Computed values

HSE run on Y2O3 glass, Sn_Y defect (remark: this method missed its lab check; a learned potential made the glass) finished: standard deviation of the vertical +1 → 0 trap level above the valence band edge, taken over sites = 0.16 eV, standard deviation of the vertical 0 → +1 trap level above the valence band edge, taken over sites = 0.26 eV, standard deviation of the vertical 0 → -1 trap level above the valence band edge, taken over sites = 0.31 eV, standard deviation of the vertical -1 → 0 trap level above the valence band edge, taken over sites = 0.29 eV
HSE run on In2O3 glass, La_In defect (remark: this method missed its lab check; a learned potential made the glass; often inside a band) finished: standard deviation of the vertical +1 → 0 trap level above the valence band edge, taken over sites = 0.22 eV